DFT results

Calculations on CuPt2Ti (P4/mmm, #123) with r²SCAN yield a unit cell volume of 57.36 Å³ and a number of atoms in the cell of 4. Calculations on Ba2CuO4 (I4/mmm) with GGA-PBEsol yield a cell volume (Z = 2) of 202.2 Å³. With GGA-PBEsol, we obtain for WMoPt2 (Pmmm) a cell volume (4 atoms) of 59.98 Å³. Calculations on ordered Sr2SeBr0.5Cl1.5 (Cm, #8) with PET-OMAD-S+D3(BJ) (machine-learned potential) (remark: doubtful: it relaxed to a cell whose proportions differ from the given one's by over 8%) yield a unit cell volume of 564.4 Å³, a number of atoms in the cell of 20 and a volume per atom of 28.22 Å³. With r2SCAN+D3(BJ), we obtain for C5H5NSe3 (P-1, #2) a unit cell volume (Z = 2) of 374.7 Å³. Calculations on B2NAs (P-6m2) with rev-vdW-DF2 yield a cell volume of 54.27 Å³ and a number of formula units Z of 1. Calculations on RbLaTiS4 (P21/m) with r2SCAN+rVV10 yield a conventional cell volume of 390.0 Å³ and a number of atoms in the cell of 14. Calculations on Sr2CN2F2 (P-3m1, #164) with rSCAN yield a cell volume (7 atoms) of 116.2 Å³. Calculations on ordered Cs0.5Rb1.5TlCl5 (Pmm2, #25) with r²SCAN yield a unit cell volume of 558.3 Å³ and a number of atoms in the cell of 16. With r²SCAN, we obtain for Sr3InAs3 (Cmce) a volume of the conventional unit cell (Z = 8) of 1718 Å³ and a volume per atom of 30.68 Å³. With r2SCAN+rVV10, we obtain for Pt (P63/mmc) a unit cell volume (4 atoms) of 60.62 Å³ and a volume per atom of 15.15 Å³. With GGA-PBEsol, we obtain for indium monobismuthide (InBi) (F-43m, #216) a volume of the unit cell of 301.0 Å³, a number of formula units Z of 4 and a volume per atom of 37.63 Å³.